Calculated properties

According to DFT-r2SCAN, Ba3Sr2Ca2In4 (P-3m1) has a shortest Ca–In bond length of 3.33 angstrom, a shortest Sr–In bond length of 3.44 angstrom, a shortest Ba–In bond length of 3.60 angstrom and a shortest Ba–Ca bond length of 3.87 angstrom. At the DD-RSH-CAM level, V(Te) in SrTe3O8 (P42/m) shows a (1-/4-) charge transition level above the VBM of 2.08 eV and a (1-/4-) charge transition level below the CBM of 2.46 eV. According to DFT-PBEsol, MnNi5Fe2 (I4/mmm) (-2% biaxial strain in the (001) plane) has an average DOS within approximately ±0.2 eV of the Fermi level of 0.916 states/eV per atom, a spin polarization near E_F of -9.79 %, a largest local magnetic moment (spin contribution) of 3.094 μB and an average in-plane normal stress (+ tensile, − compressive) of -5.811 GPa. At the DFT-r2SCAN level, intermetallic In5Ga6Sn (C2/m) shows a CIELAB lightness L* of 96, an a* coordinate in CIELAB color space of 0.00, a yellowness (b*) of 0.00 and a CIELAB chroma of 0.00. At the r2SCAN+rVV10 level, CsFeS2 (Immm) shows a r.m.s. amplitude of vibration of cesium parallel to the a axis at 298 K of 0.163 angstrom, an rms displacement of Cs along the b axis at 298 K of 0.167 angstrom, a u_rms,∥c(Cs, 298 K) of 0.167 angstrom, a r.m.s. amplitude of vibration of iron parallel to the a axis at 298 K of 0.103 angstrom, an rms displacement of Fe along the b axis at 298 K of 0.138 angstrom and a u_rms,∥c(Fe, 298 K) of 0.153 angstrom. At the DFT-HSE06 level, Zn(Cd) (site 1 of 2) in ordered Mg0.5Cd0.5Te (Cm) (1/12 substitution) shows an a of 15.24 angstrom, a b of 4.599 angstrom, a length of lattice vector c of 7.943 angstrom, an average distance from the impurity site to the 4 nearest atoms of 2.691 angstrom and a ΔV_atom/V_atom of -0.801 %. At the DFT-r2SCAN level, copper nickel sulfide (Cu4NiS4) (I-42m) shows a formation energy of -0.29 eV/atom. At the r2SCAN+rVV10 level, Zr2GeSiTe2 (P-4m2) shows a bare Drude plasma energy of 3.26 eV, a lowest of the three principal unscreened plasma energies of 1.33 eV, a lowest plasmon excitation energy of 17.83 eV, a solar-weighted absorptance of an optically thick sample of 55 %, a visible transmittance T_vis at a film thickness of 10 nm of 33 % and an energy width ΔE of the hyperbolic window of 0.13 eV. According to r2SCAN+U, silver cobalt scandium fluoride (AgCoScF6) (P-31c) has a local magnetic moment on Co of 2.65 μB. According to DFT-r2SCAN, Ni3Au5 (Cmmm) has a formation energy of 0.13 eV/atom. At the optB88-vdW level, Al3BAs4 (R3m) shows an atomic volume of 21.2 Å³/atom. At the DFT-r2SCAN level, cesium sodium gold fluoride (Cs2NaAuF6) (I4/mmm) shows a hull distance of 7 meV per atom, an E_coh of 3.45 eV/atom, a crystallographic density D_x of 5.45 g/cc and an E_form (SOC) of -2.346 eV/atom.